First-principles data

We ran PBE+D3(BJ) on 1T-hafnium(IV) sulfide and found that its cell volume V (Z = 1) is 64.67 Å³.

We ran RPBE on β-tin elemental silicon and found that its cell volume V is 62.48 Å³ and its number of atoms in the cell is 4.